First-principles data

compound	symmetry	method	remark	result
HfV₃Si₈	Amm2	PBE	-	volume of the conventional unit cell 336.8 Å³; number of formula units Z 2
Fe3Co2	Fmmm	EAM (force field)	-	volume of the conventional unit cell (Z = 4) 228.5 Å³; volume per atom 11.43 Å³
Cu6SnWSe4S4	Imm2	PET-MAD-S 1.6 (machine-learned potential)	-	volume of the conventional unit cell 673.3 Å³; number of formula units Z 2
Mo4Cr2CN	P-3m1	PBE	doubtful	volume of the conventional unit cell 100.9 Å³; number of atoms in the cell 8; volume per atom 12.61 Å³
NaBa₄Ta₃O₁₂	Im3̄m	PBEsol	-	volume of the conventional unit cell 559.5 Å³; number of formula units Z 2; volume per atom 13.99 Å³
Pb₂CdBeTe₄	P3m1	PBEsol	-	volume of the conventional unit cell (Z = 1) 281.2 Å³
ordered TaMoS₃.₅Se₀.₅	P3m1	r2SCAN+D3(BJ)	-	volume of the conventional unit cell 228.2 Å³; number of atoms in the cell 12
CdTh(PO4)2	Pc	r2SCAN	-	volume of the conventional unit cell 287.3 Å³; number of atoms in the cell 24; volume per atom 11.97 Å³
YScAlN₃	Imm2	PBE	-	volume of the conventional unit cell 141.6 Å³; number of formula units Z 2; volume per atom 11.80 Å³
TaCl₄	C2/m	r2SCAN-L	-	volume of the conventional unit cell 514.2 Å³; number of formula units Z 4
Ba₅SrS₂Se₄	C2/m	PBEsol	-	volume of the conventional unit cell (Z = 2) 793.3 Å³
rhombohedral BaTiO₃	R3m	PBE	-	volume of the conventional unit cell (hexagonal axes) 202.1 Å³; number of formula units Z 3; volume per atom 13.47 Å³